Nb$_{3}$Cu [Pm$\bar{3}$n] by DFT-PBEsol → lowest optical-branch frequency at the BZ center (negative for an imaginary mode) 97.76 cm-1, direction-averaged CLTE at room temperature 8.075 ppm/°C, overall Grueneisen parameter (T = 300 K) 1.758, isobaric heat capacity at room temperature 99.92 J/(mol K), entropy at 298.15 K 142.84 J/(mol K)
TiSb$_{3}$P [Pm], +2% [010] uniaxial strain by PBEsol+DMFT → γ 10.135 mJ/(mol K²)
Pd$_{2}$CuIn [I4/mmm] by PBEsol+DMFT → γ 2.400 mJ/(mol K²)
La$_{3}$IrBiO [P2$_{1}$/m] by r2SCAN+rVV10 → hull distance 83 meV/atom, cohesive energy 5.97 eV per atom, density of states at the Fermi level 0.61 per eV per atom, bare electronic specific heat coefficient γ 8.64 mJ/(mol K²), volumetric mass density 7.88 g cm⁻³, formation energy per atom including spin-orbit coupling -1.671 eV per atom
La$_{2}$RhGe [P2$_{1}$/m] by DFT-r2SCAN → hull distance 80 meV/atom, cohesive energy 5.14 eV per atom, density of states at the Fermi level 0.59 per eV per atom, bare electronic specific heat coefficient γ 5.56 mJ/(mol K²), volumetric mass density 7.12 g cm⁻³
Ba$_{2}$Pt$_{4}$Ga$_{3}$Si [P$\bar{4}$m2] by DFT-r2SCAN → hull distance 86 meV/atom, cohesive energy 4.86 eV per atom, density of states at the Fermi level 0.54 per eV per atom, bare electronic specific heat coefficient γ 12.7 mJ/(mol K²), volumetric mass density 10.38 g cm⁻³, formation energy per atom including spin-orbit coupling -0.838 eV per atom
ZnNiCoF$_{6}$ [P$\bar{3}$1c] by r2SCAN+U → S$_{vib}$(50 K) 10.8 J/(mol K), S$_{vib}$(100 K) 47.7 J/(mol K), S$_{vib}$(200 K) 134.1 J/(mol K), S$_{vib}$(298 K) 205.2 J/(mol K), S$_{vib}$(600 K) 349.2 J/(mol K), S$_{vib}$(1000 K) 460.8 J/(mol K)
Tb4PtGa12 [Im-3m] by DFT-r2SCAN (remark: 4f levels left out) → hull distance 0.0 meV/atom, density of states at the Fermi level 0.19 per eV per atom, bare electronic specific heat coefficient γ 7.7 mJ/(mol K²), volumetric mass density 8.80 g cm⁻³, formation energy per atom including spin-orbit coupling -0.686 eV per atom
CHKN$_{4}$O [P2$_{1}$/c] by r2SCAN+rVV10 → heat capacity at constant volume (50 K) 30.4 J/(mol K), heat capacity at constant volume (100 K) 57.6 J/(mol K), heat capacity at constant volume (200 K) 81.6 J/(mol K), heat capacity at constant volume (298 K) 101.6 J/(mol K), heat capacity at constant volume (600 K) 147.2 J/(mol K), heat capacity at constant volume (1000 K) 173.6 J/(mol K)
AgIn$_{5}$Hf$_{2}$(BO$_{3}$)$_{8}$ [R$\bar{3}$] by r2SCAN, harmonic → upper edge divided by lower edge of the lowest-frequency gap in the r2SCAN phonon spectrum (set to 1 without a gap) 1.06, zero-point vibrational energy (ZPVE) from the r2SCAN meta-GGA 96.2 meV/atom, vib. entropy (298 K, r2SCAN) 652 J/(mol K)
ScHfCoIr [F$\bar{4}$3m] by DFT-r2SCAN → hull distance 0.0 meV/atom, cohesive energy 6.35 eV per atom, density of states at the Fermi level 0.30 per eV per atom, bare electronic specific heat coefficient γ 2.80 mJ/(mol K²), volumetric mass density 11.93 g cm⁻³, formation energy per atom including spin-orbit coupling -0.797 eV per atom
Co$_{2}$HfGa [P4/mmm] by DFT-r2SCAN → hull distance 144 meV/atom, cohesive energy 4.98 eV per atom, density of states at the Fermi level 0.28 per eV per atom, bare electronic specific heat coefficient γ 2.60 mJ/(mol K²), volumetric mass density 11.18 g cm⁻³, formation energy per atom including spin-orbit coupling -0.319 eV per atom
Al$_{2}$BiSb [I$\bar{4}$2d] by r2SCAN+rVV10 → heat capacity at constant volume (50 K) 34.4 J/(mol K), heat capacity at constant volume (100 K) 58.0 J/(mol K), heat capacity at constant volume (200 K) 83.2 J/(mol K), heat capacity at constant volume (298 K) 91.6 J/(mol K), heat capacity at constant volume (600 K) 97.6 J/(mol K), heat capacity at constant volume (1000 K) 98.8 J/(mol K)
bismuth tellurium chloride (BiTeCl) [P6$_{3}$mc] by r2SCAN+rVV10 → heat capacity at constant volume (50 K) 39.3 J/(mol K), heat capacity at constant volume (100 K) 61.5 J/(mol K), heat capacity at constant volume (200 K) 71.1 J/(mol K), heat capacity at constant volume (298 K) 73.2 J/(mol K), heat capacity at constant volume (600 K) 74.4 J/(mol K), heat capacity at constant volume (1000 K) 74.7 J/(mol K)
YCr$_{5}$Fe$_{7}$ [Imm2] by DFT-r2SCAN → hull distance 170 meV/atom, cohesive energy 4.01 eV per atom, density of states at the Fermi level 0.54 per eV per atom, bare electronic specific heat coefficient γ 16.5 mJ/(mol K²), volumetric mass density 6.83 g cm⁻³
NbTiN [P4/nmm] by PBEsol+DMFT → γ 3.657 mJ/(mol K²)
NiAu$_{2}$Ag [Cm] by PBEsol+DMFT → γ 10.652 mJ/(mol K²)
YCo3Zn2 [P6/mmm] by DFT-r2SCAN → hull distance 56 meV/atom, cohesive energy 3.71 eV per atom, density of states at the Fermi level 0.34 per eV per atom, bare electronic specific heat coefficient γ 4.86 mJ/(mol K²), volumetric mass density 7.46 g cm⁻³
TaNbW2 [P4/mmm] by DFT-r2SCAN → hull distance 23 meV/atom, cohesive energy 7.65 eV per atom, density of states at the Fermi level 0.70 per eV per atom, bare electronic specific heat coefficient γ 6.56 mJ/(mol K²), volumetric mass density 15.86 g cm⁻³, formation energy per atom including spin-orbit coupling -0.058 eV per atom
LuBi$_{2}$O$_{4}$I [P4/mmm] by DFT-r2SCAN → heat capacity at constant volume (50 K) 56.8 J/(mol K), heat capacity at constant volume (100 K) 100.0 J/(mol K), heat capacity at constant volume (200 K) 149.6 J/(mol K), heat capacity at constant volume (298 K) 172.0 J/(mol K), heat capacity at constant volume (600 K) 192.0 J/(mol K), heat capacity at constant volume (1000 K) 196.8 J/(mol K)
Sc2CoSi2 [C2/m] by DFT-r2SCAN → S$_{vib}$(50 K) 4.5 J/(mol K), S$_{vib}$(100 K) 26.0 J/(mol K), S$_{vib}$(200 K) 78.0 J/(mol K), S$_{vib}$(298 K) 119.0 J/(mol K), S$_{vib}$(600 K) 200.5 J/(mol K), S$_{vib}$(1000 K) 263.0 J/(mol K)
Nb4RhPt3 [P4/mmm] by DFT-r2SCAN → hull distance 20 meV/atom, cohesive energy 6.67 eV per atom, density of states at the Fermi level 0.66 per eV per atom, bare electronic specific heat coefficient γ 12.56 mJ/(mol K²), volumetric mass density 13.73 g cm⁻³, formation energy per atom including spin-orbit coupling -0.640 eV per atom
KAcCu$_{2}$Sb$_{2}$ [P$\bar{3}$m1] by r2SCAN+rVV10 → hull distance 27 meV/atom, cohesive energy 3.76 eV per atom, density of states at the Fermi level 0.17 per eV per atom, bare electronic specific heat coefficient γ 2.40 mJ/(mol K²), volumetric mass density 6.37 g cm⁻³, formation energy per atom including spin-orbit coupling -0.662 eV per atom
NiAu [P4/nmm], at p = 2 GPa by PBEsol+DMFT → γ 18.534 mJ/(mol K²)
rocksalt scandium monoantimonide (ScSb) by PET-OMAD-S (machine-learned potential) (remark: doubtful: differences from other cells or methods may come from unequal k-meshes, smearings or other settings) → direction-averaged CLTE at room temperature 13.97 ppm/°C, overall Grueneisen parameter (T = 300 K) 1.766, isobaric heat capacity at room temperature 48.52 J/(mol K), entropy at 298.15 K 70.32 J/(mol K)
TlScTe$_{2}$ [R$\bar{3}$m] by r2SCAN+rVV10 → S$_{vib}$(50 K) 40.8 J/(mol K), S$_{vib}$(100 K) 89.2 J/(mol K), S$_{vib}$(200 K) 151.2 J/(mol K), S$_{vib}$(298 K) 189.6 J/(mol K), S$_{vib}$(600 K) 258.4 J/(mol K), S$_{vib}$(1000 K) 309.2 J/(mol K)
SrAuF$_{4}$ [I4/mcm] by DFT-r2SCAN → S$_{vib}$(50 K) 20.4 J/(mol K), S$_{vib}$(100 K) 60.6 J/(mol K), S$_{vib}$(200 K) 132.0 J/(mol K), S$_{vib}$(298 K) 183.0 J/(mol K), S$_{vib}$(600 K) 282.0 J/(mol K), S$_{vib}$(1000 K) 357.0 J/(mol K)
Ba5AuI5 [C2/m] by r2SCAN+rVV10 → heat capacity at constant volume (50 K) 199 J/(mol K), heat capacity at constant volume (100 K) 252 J/(mol K), heat capacity at constant volume (200 K) 268 J/(mol K), heat capacity at constant volume (298 K) 272 J/(mol K), heat capacity at constant volume (600 K) 274 J/(mol K), heat capacity at constant volume (1000 K) 274 J/(mol K)
Fe$_{2}$PS$_{3}$ [Pm] by DFT-r2SCAN → hull distance 26 meV/atom, cohesive energy 4.08 eV per atom, density of states at the Fermi level 0.10 per eV per atom, bare electronic specific heat coefficient γ 1.38 mJ/(mol K²), volumetric mass density 4.87 g cm⁻³
Hf$_{2}$InN [P6$_{3}$/mmc] by DFT-r2SCAN → hull distance 0.0 meV/atom, cohesive energy 6.11 eV per atom, density of states at the Fermi level 0.36 per eV per atom, bare electronic specific heat coefficient γ 3.40 mJ/(mol K²), volumetric mass density 12.05 g cm⁻³, formation energy per atom including spin-orbit coupling -1.139 eV per atom
Ni$_{3}$Sb$_{2}$ [Ibam], constrained to the Pd$_{3}$Sb$_{2}$ lattice by PBEsol+DMFT → γ 11.025 mJ/(mol K²)
Ti$_{2}$MoGa$_{3}$ [Cmmm] by DFT-r2SCAN → hull distance 45 meV/atom, cohesive energy 4.33 eV per atom, density of states at the Fermi level 0.32 per eV per atom, bare electronic specific heat coefficient γ 4.44 mJ/(mol K²), volumetric mass density 7.20 g cm⁻³